InGaAl3Sb5 (space group R3m); MACE-MPA-0 (machine-learned potential); unit cell volume (hexagonal axes, 30 atoms) 931.0 Å³
WNiSi4 (space group C2/m); PBE; cell volume V 345.5 Å³; number of formula units Z 4; volume per atom 14.40 Å³
SrCoAl2 (space group Cmcm); HSE06; volume of the unit cell (Z = 4) 329.6 Å³
Sc2NiB6 (space group Cmmm); PBE; cell volume V (Z = 4) 332.6 Å³
TiSn3O8 (space group Immm); HSE06; cell volume V 278.4 Å³; number of atoms in the cell 24
Sr2SnBr8 (space group C2/m); r²SCAN; unit cell volume (22 atoms) 744.7 Å³; volume per atom 33.85 Å³
CrAl5 (space group P-62m); SCAN+rVV10; unit cell volume (6 atoms) 89.47 Å³
Tl2CuVCl6 (space group P-3m1); r2SCAN+U+rVV10; cell volume 235.9 Å³; number of atoms in the cell 10
CsCl-type PdIn; PBE; volume of the unit cell (2 atoms) 36.15 Å³
Cs2Nb2O5S (space group P-1); r2SCAN+rVV10; conventional cell volume (Z = 2) 418.2 Å³
Si; MS2; unit cell volume (8 atoms) 160.7 Å³
AgMgPS4 (space group I-4); r2SCAN+rVV10; unit cell volume 294.1 Å³; number of atoms in the cell 14
SrZrSe3 (space group Pnma); HSE06+D3; unit cell volume (Z = 4) 488.8 Å³
LaY5Al2O12 (space group Cm); SevenNet-0 (machine-learned potential); volume of the conventional unit cell 551.3 Å³; number of formula units Z 2
Cs2MgSnS4 (space group I-42m); PBEsol; cell volume 462.3 Å³; number of atoms in the cell 16; volume per atom 28.89 Å³
ZrRuRhAl (space group F-43m); r²SCAN; conventional cell volume (Z = 4) 246.2 Å³; volume per atom 15.39 Å³
BiNiO3 (space group Imma); OFR2; cell volume (20 atoms) 220.6 Å³; volume per atom 11.03 Å³
Rb2NiCl5 (space group I4mm); r²SCAN; cell volume V (Z = 2) 472.8 Å³
YCuAg3Zn2 (space group Fmm2); GAM; volume of the conventional unit cell (28 atoms) 527.0 Å³; volume per atom 18.82 Å³
sphene (CaTiSiO5) (space group C2/c); HSE06; cell volume (32 atoms) 368.4 Å³
Lu4AsSb2Bi (space group P2/m); MACE-MPA-0 (machine-learned potential); unit cell volume (Z = 1) 218.0 Å³
Ta2HfW5 (space group Pmm2); HSE06; volume of the unit cell (8 atoms) 137.1 Å³; volume per atom 17.14 Å³
Y2Fe12Co5 (space group R-3m); r²SCAN; unit cell volume (hexagonal axes, Z = 3) 769.5 Å³; volume per atom 13.50 Å³
Ru5Co3Al8 (space group Pmmm); PBEsol; unit cell volume (16 atoms) 200.4 Å³